{"compound": "Hf2Bi2N", "space_group": "R-3m", "system": "(0001) surface", "method": "vdW-DF-cx", "E_vac − EF [eV]": 3.97}